According to PET-OMat-S (machine-learned potential), triclinic Cu₃Nb₂O₈ in P1̄ (remark: not the ground state) has a unit-cell volume (Z = 1) of 157.5 Å³ and a volume per atom of 12.12 Å³. At the r2SCAN level, cubic Sc₃Al₅O₁₂ in Ia3̄d shows a cell volume V of 1590 Å³ and a number of atoms in the cell of 160. At the PET-OMat-S (machine-learned potential) level, orthorhombic ZrNiH₂ in Cmmm shows a conventional cell volume of 143.2 Å³ and a number of formula units Z of 4. At the r2SCAN level, kappa-Al₂O₃ shows a volume of the conventional unit cell of 359.2 Å³, a number of formula units Z of 8 and a volume per atom of 8.980 Å³. According to LDA, 2H-CuGaO₂ has a volume of the unit cell (8 atoms) of 84.20 Å³ and a volume per atom of 10.53 Å³. According to SOGGA, hexagonal Ti₅In₃ in P6₃/mcm has a unit-cell volume of 295.8 Å³, a number of formula units Z of 2 and a volume per atom of 18.49 Å³. At the PBEsol level, Zr2PdCu3Al2 in P3m1 shows a volume of the unit cell (Z = 1) of 124.1 Å³ and a volume per atom of 15.51 Å³. At the r2SCAN level, orthorhombic Sc₂Ga₃N₅ in Pmn2₁ shows a volume of the conventional unit cell of 459.6 Å³ and a number of formula units Z of 4.